Simulation summary

[r2SCAN+rVV10] C14H10Cl2N4 (space group C2/c): ΔEf = 0.04 eV per atom
[PET-MAD-S 1.6 (machine-learned potential)] LaAgSi (space group I41md), +2.4% equibiaxial strain in (001): lowest optical phonon frequency at Γ (imaginary shown as negative) = 62.64 cm⁻¹
[r2SCAN with HSE06 band edges] Ba2BN2F (space group Pnma), v_N, growth environment most conducive to this defect, lattice site 4c (0.31, 0.25, 0.74): defect formation energy with EF halfway between the VBM and CBM = 0.10 eV
[r2SCAN+rVV10] R-3m PtTe(0001) on I4/mcm SrS2(112): shortest interatomic distance across the interface = 3.09 Å, dipole potential step across the interface = 0.719 eV
[HSE06 hybrid DFT] BeO (space group P63mc), vanadium interstitial migration, wurtzite, doubly positive, unpaired electrons: 3: migration energy for two-dimensional diffusion in the (0 0 1) plane = 1.64 eV
[r2SCAN+rVV10] a-Ge40Sb9Te51 (remark: a learned potential made the glass; this method failed its lab check; its conductivities tend to be low): thermal conductivity at 600 K from Allen-Feldman theory = 0.176 W/(m·K)
[r2SCAN+rVV10] YAsS (space group Pnma), neutral As vacancy, As-rich: E_f = 1.29 eV
[HSE06 + SOC] SnNb3S6 (space group P6322): thermopower S (undoped, T = 300 K) = 12 uV/K, thermopower S (undoped, T = 600 K) = 23 uV/K, thermopower S (undoped, T = 900 K) = 33 uV/K